Ni9Al6Si10 (space group Imm2, orthorhombic) by r²SCAN → unit cell volume 654.5 Å³, number of atoms in the cell 50, volume per atom 13.09 Å³
Pb3ZrTi2O9 (space group Pm, monoclinic) by GGA-PBEsol → unit cell volume (15 atoms) 197.5 Å³, volume per atom 13.17 Å³
antifluorite potassium telluride by HSE → unit cell volume 550.1 Å³, number of formula units Z 4
Zr6AlGa2N3 (space group C2/m, monoclinic) by GGA-PBEsol → cell volume (24 atoms) 380.2 Å³, volume per atom 15.84 Å³
SiGe3 (space group P-6m2, hexagonal) by MACE-MPA-0 (machine-learned potential) → volume of the unit cell 181.7 Å³, number of formula units Z 2, volume per atom 22.71 Å³
GaBSb2 (space group R3m, rhombohedral) by LDA → unit cell volume (hexagonal axes, 12 atoms) 269.1 Å³, volume per atom 22.42 Å³
IrInGa2 (space group Cmcm, orthorhombic) by r²SCAN → cell volume 281.1 Å³, number of atoms in the cell 16
Ta2Re2S6TeSe (space group Cm, monoclinic) by r2SCAN+D3(BJ) → unit cell volume 479.3 Å³, number of formula units Z 2
rock-salt lanthanum nitride (space group Fm-3m, cubic) by GGA-PBE → cell volume 149.8 Å³, number of formula units Z 4
Co3F10 (space group P1, triclinic) by r2SCAN+U → unit cell volume 312.5 Å³, number of formula units Z 2, volume per atom 12.02 Å³
Rh2CoGa (space group Fm-3m) by r²SCAN → cell volume V (16 atoms) 209.6 Å³, volume per atom 13.10 Å³
La2Ni3Pd4 (space group Fmmm) by r²SCAN → unit cell volume 613.3 Å³, number of formula units Z 4